* K3LuAs2 in Ibam: r2SCAN+rVV10 electron density of states mass 0.34 m_e, effective density of conduction states at 300 K 4.9e+18 per cm³, distance to the next conduction band 0.82 eV, hole mass 1.3 m_e, hole density of states mass 2.2 m_e, effective density of valence states at 300 K 8e+19 per cm³
* Rb$_{2}$Ni$_{3}$PdF$_{12}$ in R-3m: r2SCAN+U field gradient Vzz (Rb) 1.12 ×10²¹ V/m², field gradient's asymmetry (Rb) 0.02, quadrupole coupling size (Rb) 3.61 MHz, highest NQR line (Rb) 1.80 MHz, field gradient Vzz (Ni) 7.67 ×10²¹ V/m², field gradient's asymmetry (Ni) 0.13